vdW-DF-cx run on ZrNCl in R-3m, sheet, 1 layer finished: cleaving energy = 0.2 J/m²